DFT results

Ho2NiPt6 intermetallic (space group R-3m) / r2SCAN (remark: 4f moments left out) / total magnetic moment per formula unit: 0.00 μB
HfNiRhPt intermetallic (space group Pmmm) / r2SCAN / total magnetic moment per formula unit: 0.65 μB
Mn2GeBr6 (space group C2/m) / HISS (remark: another spin order may be lower) / total magnetic moment per formula unit: 10.00 μB
CuAu5In intermetallic (space group P21/m) / r2SCAN / total magnetic moment per formula unit: 0.00 μB